We ran r²SCAN+rVV10 on TiAl (101)/HfC (110) (rock salt structure) and found that its separation between the metal and substrate slabs is 2.00 angstrom. When Y(0001) on SrF2(111) (fluorite structure) is calculated with r²SCAN+rVV10, the separation between the metal and substrate slabs is 2.37 angstrom. When Ni (111)/LaInO3 (100) (orthorhombic perovskite structure) is calculated with r²SCAN+rVV10, the separation between the metal and substrate slabs is 1.69 angstrom. When Co (0001)/BiOCl (001) (matlockite structure) is calculated with r²SCAN+rVV10, the separation between the metal and substrate slabs is 2.49 angstrom. When Nb (110)/Zr-terminated CaZrO3 (010) (orthorhombic perovskite structure) is calculated with r²SCAN+rVV10, the separation between the metal and substrate slabs is 2.10 angstrom. We ran r²SCAN+rVV10 on Li (110)/Pd2Si (10−11) (Fe2P structure) and found that its separation between the metal and substrate slabs is 1.07 angstrom. When Sb (0001)/ZrC (110) (rock salt structure) is calculated with r²SCAN+rVV10, the separation between the metal and substrate slabs is 1.87 angstrom. We ran r²SCAN+rVV10 on Pb (111)/Ca-terminated CaSnO3 (010) (orthorhombic perovskite structure) and found that its separation between the metal and substrate slabs is 2.85 angstrom. We ran r²SCAN+rVV10 on CuPd(110) on SrHfO3(001) (orthorhombic perovskite structure) and found that its separation between the metal and substrate slabs is 1.99 angstrom. When Ag (001)/HfO2 (210) (polar orthorhombic hafnia structure) is calculated with r²SCAN+rVV10, the separation between the metal and substrate slabs is 1.95 angstrom. We ran r²SCAN+rVV10 on Mg(0001) on Si3N4(10−10) (β-silicon nitride structure) and found that its separation between the metal and substrate slabs is 1.71 angstrom. When Ca (111)/C (111) (diamond structure) is calculated with r²SCAN+rVV10, the separation between the metal and substrate slabs is 2.13 angstrom. We ran r²SCAN+rVV10 on V (110)/BeAl2O4 (100) (olivine structure) and found that its separation between the metal and substrate slabs is 1.54 angstrom. When Mo (110)/In2O3 (110) (bixbyite structure) is calculated with r²SCAN+rVV10, the separation between the metal and substrate slabs is 1.23 angstrom. We ran r²SCAN+rVV10 on Nb(110) on ScN(001) (rock salt structure) and found that its separation between the metal and substrate slabs is 1.67 angstrom. We ran r²SCAN+rVV10 on Ir (001)/LaAlO3 (11−20) (rhombohedral perovskite structure) and found that its separation between the metal and substrate slabs is 1.60 angstrom. When Ir (111)/NaCl (001) (rock salt structure) is calculated with r²SCAN+rVV10, the separation between the metal and substrate slabs is 2.71 angstrom. When Rh(001) on Sr-ended SrHfO3(010) (orthorhombic perovskite structure) is calculated with r²SCAN+rVV10, the separation between the metal and substrate slabs is 2.26 angstrom. We ran r²SCAN+rVV10 on Ni (111)/AlF3 (01−12) (rhombohedral trifluoride structure) and found that its separation between the metal and substrate slabs is 2.06 angstrom. We ran r²SCAN+rVV10 on Au(001) on Ta2O5(111) (B-type pentoxide structure) and found that its separation between the metal and substrate slabs is 1.93 angstrom. When Tl (0001)/SnO2 (110) (rutile structure) is calculated with r²SCAN+rVV10, the separation between the metal and substrate slabs is 1.90 angstrom. We ran r²SCAN+rVV10 on Ir (111)/ZnTiO3 (0001) (ilmenite structure) and found that its separation between the metal and substrate slabs is 2.07 angstrom. We ran r²SCAN+rVV10 on Fe (110)/Li2O (111) (antifluorite structure) and found that its separation between the metal and substrate slabs is 2.48 angstrom. When NiAl (110)/NaF (110) (rock salt structure) is calculated with r²SCAN+rVV10, the separation between the metal and substrate slabs is 2.34 angstrom. When RuAl(110) on NaF(110) (rock salt structure) is calculated with r²SCAN+rVV10, the separation between the metal and substrate slabs is 2.26 angstrom. When Pd (111)/BaO (001) (rock salt structure) is calculated with r²SCAN+rVV10, the separation between the metal and substrate slabs is 2.42 angstrom. We ran r²SCAN+rVV10 on Cr (110)/ZnTiO3 (0001) (ilmenite structure) and found that its separation between the metal and substrate slabs is 1.85 angstrom. When Au (111)/YVO4 (110) (zircon structure) is calculated with r²SCAN+rVV10, the separation between the metal and substrate slabs is 2.52 angstrom. When Au (111)/BaO-terminated BaZrO3 (001) (cubic perovskite structure) is calculated with r²SCAN+rVV10, the separation between the metal and substrate slabs is 2.97 angstrom. When WSe2 monolayer in contact with NbN (100) is calculated with r²SCAN+rVV10, the sheet-to-surface distance is 2.96 angstrom, the contact work function is 3.12 eV and the E_vac(with sheet) − E_vac(without sheet) is 0.722 eV. When MoSSe monolayer (Se side down) in contact with TaN (100) is calculated with r²SCAN+rVV10, the sheet-to-surface distance is 2.787 angstrom, the contact work function is 3.121 eV and the E_vac(with sheet) − E_vac(without sheet) is 1.687 eV. When W (110)/ZrSiO4 (100) (zircon structure) is calculated with r²SCAN+rVV10, the separation between the metal and substrate slabs is 1.98 angstrom.